Simulation summary

| compound | space group | system | method | remark | result |
|---|---|---|---|---|---|
| Cu1 Ni2 O6 Te1 | P1 | - | r2SCAN+U and HSE06 | - | frequency of the most intense IR-active phonon 478 cm^-1; integrated IR intensity (strongest peak) 982 km/mol; IR intensity summed over all modes 5860 km/mol; highest infrared-active longitudinal optical mode frequency 730 cm^-1 |
| Rh2PtNiAl4 | R-3m | - | DFT (PBEsol) | - | lowest zone-center optical phonon frequency (negative if imaginary) 99.18 cm^-1 |
| Ag2 Cd1 Se4 Si1 | I-42m | Fe_Cd center, in the growth limit that most favours this defect | r2SCAN+rVV10 with HSE06 band edges | - | formation energy ΔE_f with the Fermi level at the center of the bandgap 0.20 eV |
| I1 Pu1 S1 | Pmmn | - | r2SCAN+rVV10 | - | energy above the convex hull 42 meV atom⁻¹; cohesive energy per atom 4.53 eV atom⁻¹; ρ_calc 6.22 g/cm³; formation energy with SOC -1.749 eV atom⁻¹ |
| Co4 Mo1 Nb5 Ni2 | Imm2 | - | PET-OMat-S (machine-learned potential) | - | cell volume per atom 14.3 Å³/atom |
| F1 H1 Ni1 O1 | R3m | moments aligned in the same direction | MGGAC | - | maximum local spin moment 1.740 μ_B |
| Co2PdZn8 | Immm | - | r2SCAN meta-GGA | - | formation energy from the elements -0.09 eV atom⁻¹ |
| CsGdHgSe3 | Cmcm | - | LAK | in its own antiferromagnetic order | magnetic moment 0.00 Bohr magnetons per atom |
| Al1 As3 Ga4 N2 | C2 | at 16 GPa | HSE06 hybrid DFT | - | lowest zone-center optical phonon frequency (negative if imaginary) 106.2 cm^-1 |
| C3H6Br2Cu2N6 | P2_1/m | - | r2SCAN+rVV10 | - | m_n* at 8° to the bc-plane normal 0.53 m_0; m_e* at 8° from c 0.62 m_0; conduction-band effective mass along b 0.74 m_0 |
| C1 Hf6 O2 | P-31m | - | vdW-DF2 | - | formation energy from the elements -1.42 eV atom⁻¹ |
| C10H18FNO3 | P2_1 | - | HSE06 hybrid DFT | - | computed band-gap energy 6.54 eV |
| CsK2Sb | Fm-3m | Ba on K's site | HSE06 hybrid DFT | - | (0/+) defect level above the top of the valence band 1.76 eV; (0/+) defect level below the bottom of the conduction band 0.01 eV |
| Bi2 Br1 O4 Sm1 | P4/mmm | - | r2SCAN meta-GGA | - | modulus of rigidity 39.3 GPa; elastic modulus 99.7 GPa; Poisson's coefficient ν 0.27; ρ_calc 8.27 g/cm³; K 64.5 GPa; elastic anisotropy index Aᵁ 1.6 |
| Sc (0001)/ML WSe2 | - | - | r2SCAN+rVV10 with HSE06 band edges | this method failed a lab check: a barrier's change between two contacts, against spectra | Schottky barrier to the conduction band 0.54 eV; Schottky barrier to the valence band 1.21 eV |
| C13H11NO | P-1 | - | r2SCAN+rVV10 | - | electron DOS mass m_de 9.5 m_0; effective conduction band density of states (300 K) 7.3e+20 cm⁻³; E_CB2 − E_CB1 0.01 eV; hole effective mass m_p* 9.0 m_0; valence-band density-of-states effective mass 7.6 m_0; effective valence band density of states (300 K) 5.2e+20 cm⁻³ |
| Bi1 O6 Ti1 U1 | P-31c | - | r2SCAN+U | - | modulus of the U atomic spin moment with SO coupling 0.83 μ_B; total spin moment (SOC included) 0.93 μB per formula unit |
| zincospiroffite (Zn2Te3O8) | - | - | AMSET without the carriers' screening of phonons (r2SCAN's bands fitted to HSE06's, with spin-orbit coupling) | - | AMSET electron drift mobility at T = 900 K 1 cm² V⁻¹ s⁻¹; (S²σ)_max (n-type, T = 900 K, AMSET) 2.1 μW/(cm K²); AMSET-predicted Seebeck coefficient α at 900 K for 10¹⁹ cm⁻³ electron doping -526 μV/K; peak dimensionless figure of merit for electron carriers at 900 K with an assumed phonon thermal conductivity κ_ph 0.18; electron drift mobility along the second-best axis at T = 900 K from AMSET 0.0 cm² V⁻¹ s⁻¹; 1/τ_POP (electrons, pure crystal, 900 K) 1089.9 per ps |
| (1 1 1) B2 VRu surface | Pm-3m | - | r2SCAN meta-GGA | - | surface energy 2.79 J m⁻² |
| F7 K1 Pd1 Zr1 | Pnna | absolute temperature 300 K | r2SCAN meta-GGA | - | ω at 50% κ_ph accumulation 49 cm^-1; ω at 90% κ_ph accumulation 328 cm^-1 |
| C4H12N2O6V2 | P2_1/c | - | HSE06 hybrid DFT | - | computed band-gap energy 4.92 eV |
| ordered GeSe0.5S0.5 | Pmc2_1 | substitutional vanadium on the Ge site, Wyckoff site 2b, x = 0.5, y = 0.36, z = 0.25, growth conditions minimizing the defect formation energy | r2SCAN+rVV10 with HSE06 band edges | further charges may be stable | energy of formation for net charge +3 with the electron chemical potential at the VBM 2.15 eV; energy of formation for net charge +2 with the electron chemical potential at the VBM 1.58 eV; energy of formation for net charge +1 with the electron chemical potential at the VBM 1.31 eV; energy of formation for net charge 0 with the electron chemical potential at the VBM 1.46 eV; energy of formation for net charge -1 with the electron chemical potential at the VBM 2.86 eV; energy of formation for net charge -2 with the electron chemical potential at the VBM 4.08 eV |
| Cs2 F7 Ti1 | C2/c | - | HSE06 hybrid DFT | - | largest absolute integrated magnetization in any F atomic sphere 0.50 μ_B |
| Cd1 Pu1 Rb1 S3 | P2_1/m | - | r2SCAN+rVV10 | - | energy above the convex hull 62 meV atom⁻¹; cohesive energy per atom 4.02 eV atom⁻¹; ρ_calc 5.16 g/cm³; formation energy with SOC -1.487 eV atom⁻¹ |